First-principles data

With r2SCAN with HSE06 band edges, we obtain for a substitutional Al impurity at the Mg site (AlMg) in columbite-type magnesium niobate (in the growth that favours it most) (remark: further charges may be stable) a midgap formation energy of -1.24 eV.
With r2SCAN with HSE06 band edges, we obtain for an Ag vacancy (VAg) in AgCuHgGeS$_4$ [I-4] (in the growth that favours it most) a midgap formation energy of 0.48 eV.
With r2SCAN with HSE06 band edges, we obtain for a substitutional F impurity at the S site (FS) in CoSbS$_3$ [Pnma] (site 4c at 0.28 0.25 0.21, in the growth that favours it most) a midgap formation energy of 1.08 eV.
Calculations on interstitial Cu in zinc-blende BP [F-43m] (in the growth that favours it most) with r2SCAN with HSE06 band edges yield a midgap formation energy of 4.00 eV.
With r2SCAN with HSE06 band edges, we obtain for a Cs vacancy (VCs) in Cs$_3$ZnH$_5$ [I4/mcm] (site 8h at 0.18 0.68 0, in equilibrium with the phases into which the crystal would decompose) (remark: further charges may be stable) a midgap formation energy of 1.54 eV.
Calculations on an O vacancy (VO) in Bi$_6$ZnO$_7$(PO$_4$)$_2$ [C2] (site 4c at 0.03 0.23 0.16, in the growth that favours it most) with r2SCAN with HSE06 band edges (remark: further charges may be stable) yield a midgap formation energy of 0.13 eV.
With r2SCAN+rVV10 with HSE06 band edges, we obtain for a substitutional Br impurity at the S site (BrS) in β-gallium(II) sulfide (in the growth that favours it most) a midgap formation energy of 1.01 eV.
With r2SCAN with HSE06 band edges, we obtain for a substitutional O impurity at the N site (ON) in ordered Ga$_{0.5}$Al$_{0.5}$N [P3m1] (site 1b at 1/3 2/3 0.87, in the growth that favours it most) (remark: further charges may be stable) a midgap formation energy of 0.43 eV.
Calculations on an Al interstitial (Al$_\text{i}$) in grossite calcium dialuminate (in the growth that favours it most) with r2SCAN with HSE06 band edges (remark: further charges may be stable) yield a midgap formation energy of 0.01 eV.
Calculations on a substitutional P impurity at the Mo site (PMo) in molybdenite (molybdenum disulfide) [P6$_3$/mmc] (in the growth that favours it most) with r2SCAN+rVV10 with HSE06 band edges yield a midgap formation energy of 2.80 eV.
Calculations on a substitutional Li impurity at the Ca site (LiCa) in okayamalite (Ca$_2$SiB$_2$O$_7$) (in the growth that favours it most) with r2SCAN with HSE06 band edges (remark: further charges may be stable) yield a midgap formation energy of -0.28 eV.
With r2SCAN+rVV10 with HSE06 band edges, we obtain for a Te vacancy (VTe) in ordered Mg$_{0.5}$Cd$_{0.5}$Te [Pmn2$_1$] (site 2a at 0 0.41 0.88, in the growth that favours it most) (remark: further charges may be stable) a midgap formation energy of 1.95 eV.
Calculations on Cu vacancy in Cu6TaNbSe8 [F-43m] (in the growth that favours it most) with r2SCAN with HSE06 band edges yield a midgap formation energy of 0.11 eV.
With r2SCAN with HSE06 band edges, we obtain for a substitutional N impurity at the O site (NO) in Ni$_2$Sc$_2$O$_7$ [Fd-3m] (site 48f at 0.34 0.12 0.12, in equilibrium with the phases into which the crystal would decompose) a midgap formation energy of 4.36 eV.
Calculations on a substitutional Li impurity at the Ca site (LiCa) in calcium selenogallate [Fddd] (site 16g at 0.12 0.12 0.37, in the growth that favours it most) with r2SCAN with HSE06 band edges (remark: further charges may be stable) yield a midgap formation energy of 0.26 eV.
With r2SCAN with HSE06 band edges, we obtain for As on Si's site in Bi12SiO20 [I23] (in the growth that favours it most) a midgap formation energy of -0.76 eV.
With r2SCAN with HSE06 band edges, we obtain for La on Ca's site in SrCaSn [Pnma] (in the growth that favours it most) a midgap formation energy of -0.04 eV.
Calculations on Se on P's site in Ca3Si8P14 [P21/c] (site 4e at 0.41 0.1 0.29, in the growth that favours it most) with r2SCAN with HSE06 band edges yield a midgap formation energy of 1.65 eV.
With r2SCAN with HSE06 band edges, we obtain for a substitutional Sb impurity at the Ge site (SbGe) in Dy$_3$AgGeS$_7$ [P6$_3$] (in the growth that favours it most) a midgap formation energy of 1.39 eV.
Calculations on a Se vacancy (VSe) in BiSb$_3$Se$_6$ [P2$_1$/m] (site 2e at 0.59 0.25 0.91, in the growth that favours it most) with r2SCAN+rVV10 with HSE06 band edges (remark: further charges may be stable) yield a midgap formation energy of 0.84 eV.
Calculations on a Sr interstitial (Sr$_\text{i}$) in Sr$_3$GeO$_5$ [P4/ncc] (in the growth that favours it most) with r2SCAN with HSE06 band edges (remark: further charges may be stable) yield a midgap formation energy of 4.05 eV.
With r2SCAN with HSE06 band edges, we obtain for a substitutional Al impurity at the Si site (AlSi) in Zn$_2$SnSiN$_4$ [Pmn2$_1$] (in equilibrium with the phases into which the crystal would decompose) (remark: further charges may be stable) a midgap formation energy of 0.79 eV.
Calculations on interstitial Al in Al4GeO8 [C2/m] (in the growth that favours it most) with r2SCAN with HSE06 band edges yield a midgap formation energy of 4.10 eV.
Calculations on Cu on Ag's site in AgCuAl2O4 [P-6m2] (in the growth that favours it most) with r2SCAN with HSE06 band edges yield a midgap formation energy of -0.02 eV.
Calculations on a substitutional Nb impurity at the Si site (NbSi) in BeSiAsP [Cc] (in the growth that favours it most) with r2SCAN with HSE06 band edges yield a midgap formation energy of 2.65 eV.
Calculations on a Sb vacancy (VSb) in Ca$_2$AuSb [Fm-3m] (in the growth that favours it most) with r2SCAN+rVV10 with HSE06 band edges yield a midgap formation energy of 1.58 eV.
Calculations on a H interstitial defect (H$_\text{i}$) in ordered Hf$_{0.75}$Zr$_{0.25}$O$_2$ [P1] (in the growth that favours it most) with r2SCAN with HSE06 band edges yield a midgap formation energy of 1.11 eV.
Calculations on a substitutional K impurity at the Ba site (KBa) in BaAl$_4$S$_7$ [Pmn2$_1$] (in the growth that favours it most) with r2SCAN with HSE06 band edges yield a midgap formation energy of -0.37 eV.
Calculations on a substitutional Al impurity at the Zn site (AlZn) in Zn$_3$BeTe$_4$ [I-42m] (site 4d at 0 0.5 0.25, in the growth that favours it most) with r2SCAN+rVV10 with HSE06 band edges yield a midgap formation energy of 0.56 eV.
Calculations on Ga vacancy in orthorhombic LaGaO3 [Pnma] (in the growth that favours it most) with r2SCAN with HSE06 band edges (remark: further charges may be stable) yield a midgap formation energy of 0.94 eV.
With r2SCAN+rVV10 with HSE06 band edges, we obtain for a substitutional F impurity at the S site (FS) in P-phase copper(I) tetrathiomolybdate (in the growth that favours it most) a midgap formation energy of 1.45 eV.
Calculations on a substitutional Mg impurity at the Cu site (MgCu) in Cu$_2$CdSnTe$_3$S [Cm] (in the growth that favours it most) with r2SCAN+rVV10 with HSE06 band edges yield a midgap formation energy of 1.05 eV.